| formula | symmetry | system | method | remark | result |
|---|---|---|---|---|---|
| TaV₅Mo₆ | Immm, #71 | - | DFT (r2SCAN) | metallic, and in good metals electrons carry most of the heat | bulk over shear modulus 3.55; longitudinal sound speed 5.85 km/s; transverse sound speed 2.65 km/s; mean sound speed 2.98 km/s; Debye temperature 362 K; minimum lattice thermal conductivity 1.0 W/(m K) |
| Ca3CoIrO6 | R-3c | (11-20) surface, ending in 2 Ca over 2 O, from the bulk band edges | DFT (r2SCAN) | - | surface electron affinity 2.65 eV |
| ZrNb₂Mn | P4/mmm, #123 | +4.5% uniaxial strain along [110] | WC | - | density of states within about 0.2 eV of the Fermi level 0.964 states/eV per atom; mean Fermi velocity 3.525 10⁵ m/s |
| CaRuO₄ | I4₁/a, #88 | - | r2SCANh | - | theoretical smallest direct gap 1.840 eV; largest spin moment on one atom 1.123 μB |